FeMgP in P4/nmm, no. 129 was studied in r2SCAN with spin–orbit coupling, where its orbital moments (spins along c, Fe) equals 0.049 μB and its orbital moments (spins along a, Fe) equals 0.042 μB.

RuNi9Ti2 in P4/mmm, no. 123 was studied in r2SCAN with spin–orbit coupling, where its orbital moments (spins along c, Ti) equals -0.003 μB and its orbital moments (spins along a, Ti) equals -0.002 μB.

VTi in P4/nmm, no. 129 was studied in r2SCAN with spin–orbit coupling, where its orbital moments (spins along [110], Ti) equals -0.009 μB, its orbital moments (spins along [110], V) equals -0.019 μB and its orbital moments (spins along c, V) equals -0.018 μB.

Within r2SCAN with spin–orbit coupling, Rh2NiGa in Fm-3m is found to have an orbital moments (spins along a, Rh) of 0.024 μB and an orbital moments (spins along a, Ni) of 0.072 μB.

V5Mn4Co in P4/mmm was studied in r2SCAN with spin–orbit coupling, where its orbital moments (spins along c, Co) equals 0.025 μB and its orbital moments (spins along a, Co) equals 0.028 μB.

Fe8VTi3 in R3m, no. 160 was studied in r2SCAN with spin–orbit coupling, where its orbital moments (spins along c, V) equals -0.056 μB and its orbital moments (spins along a, V) equals -0.052 μB.

Pd6NiMg in P4/mmm, no. 123 was studied in r2SCAN with spin–orbit coupling, where its orbital moments (spins along c, Ni) equals 0.087 μB and its orbital moments (spins along a, Ni) equals 0.107 μB.

Within r2SCAN with spin–orbit coupling, Al2MnTi in Cmcm, no. 63 is found to have an orbital moments (spins along c, Ti) of -0.010 μB.

Within r2SCAN with spin–orbit coupling, MoMnAlC in P-3m1 is found to have an orbital moments (spins along c, Mo) of -0.001 μB and an orbital moments (spins along a, Mo) of 0.002 μB.

Within r2SCAN with spin–orbit coupling, Cr4FeCuSe4S4 in F-43m, no. 216 is found to have an orbital moments (spins along a, Cu) of 0.010 μB, an orbital moments (spins along a, Fe) of 0.066 μB, an orbital moments (spins along a, Cr) of -0.014 μB and an orbital moments (spins along a, Se) of 0.004 μB.

Ni4Co2Sc in I4/mmm, no. 139 was studied in r2SCAN with spin–orbit coupling, where its orbital moments (spins along c, Co) equals 0.073 μB, its orbital moments (spins along c, Ni) equals 0.038 μB, its orbital moments (spins along a, Co) equals 0.063 μB and its orbital moments (spins along a, Ni) equals 0.038 μB.

Ga2FeZr3Hf3 in P-62m, no. 189 was studied in r2SCAN with spin–orbit coupling, where its orbital moments (spins along [210], Zr) equals -0.001 μB and its orbital moments (spins along [210], Fe) equals 0.021 μB.

Within r2SCAN with spin–orbit coupling, VWFe2 in P4/mmm is found to have an orbital moments (spins along c, Fe) of 0.082 μB and an orbital moments (spins along a, Fe) of 0.084 μB.

Fe2ZrSc in Fm-3m, no. 225 was studied in r2SCAN with spin–orbit coupling, where its orbital moments (spins along c, Fe) equals 0.053 μB.

Within r2SCAN with spin–orbit coupling, Heusler AlMnPd2 is found to have an orbital moments (spins along a, Pd) of 0.012 μB and an orbital moments (spins along a, Mn) of 0.006 μB.

Ir6Co5Cr in Immm, no. 71 was studied in r2SCAN with spin–orbit coupling, where its orbital moments (spins along b, Cr) equals 0.022 μB and its orbital moments (spins along c, Cr) equals 0.057 μB.